| compound | symmetry | case | method | remark | result |
|---|---|---|---|---|---|
| BaGa3Al | I4mm | (100) surface, 11.4 Å film | r2SCAN+SOC | - | surface energy γ 0.78 J/m^2 |
| hausmannite (manganomanganic oxide) | - | - | DFT-HSE06 | - | theoretical VBM–CBM gap 2.79 eV |
| cubic perovskite TlMnCl3 | Pm-3m | - | rev-vdW-DF2 | - | modulus of elasticity in shear (isotropic) 18.7 GPa; Young's modulus of a randomly oriented polycrystal 48.3 GPa; polycrystalline Poisson's ratio ν 0.290; elastic stiffness constant C$_{11}$ 65.4 GPa; elastic stiffness constant C$_{12}$ 24.9 GPa; elastic stiffness constant C$_{13}$ 24.9 GPa |
| AgNbO$_2$(O$_2$) | Pc | - | DFT-r2SCAN | - | ρ 5.96 g/cm^3; formation energy with respect to competing phases 195 meV/atom; cohesive energy E$_c$ 5.00 eV per atom |
| La4SbSe3 | I4/mmm | - | r2SCAN+rVV10 | - | nearest-neighbour bond length d(La–Se) 3.03 Å; nearest-neighbour bond length d(La–Sb) 3.11 Å |
| strontium copper zinc germanide Sr$_2$CuZn$_4$Ge$_3$ | P$\bar{4}$m2 | - | DFT-r2SCAN | - | incompressibility 67 GPa |
| intermetallic CoAu$_6$ | R$\bar{3}$m | - | PET-OMat-S (machine-learned potential) | - | elastic stiffness constant C$_{44}$ 1.60 GPa; VRH Poisson's ratio 0.475 |
| P-62m Pd2Si(11-21) on Pnma Ni2Si(001) | - | - | r2SCAN+rVV10 | - | work of separation 3.17 J/m^2; shortest interfacial contact distance 2.23 Å; junction contact potential 0.33 eV |
| cesium manganese bromide Cs$_3$MnBr$_5$ | I4/mcm | - | r2SCAN+U+rVV10 | - | nearest-neighbour bond length d(Mn–Br) 2.50 Å; nearest-neighbour bond length d(Cs–Br) 3.53 Å |
| LaCoGa | P21/c | - | DFT-r2SCAN | - | spectral reflectance R(λ) at 450 nm 47 %; spectral reflectance R(λ) at 550 nm 50 %; spectral reflectance R(λ) at 633 nm 50 %; spectral reflectance R(λ) at 650 nm 50 % |
| intermetallic MnAu$_2$ | I4/mmm | - | DFT-r2SCAN | - | pressure shift rate of the highest-frequency vibrational mode 3.6 cm-1/GPa; Grüneisen parameter of the highest-frequency mode 2.64; minimum Grüneisen coefficient of vibrational modes with wavenumbers of at least 50 cm-1 2.3; B 128 GPa |
| melt-quenched amorphous Ge$_{32}$As$_{33}$Se$_{35}$ | - | - | DFT-r2SCAN | a learned potential made the glass | ε$_s$ 15.943 |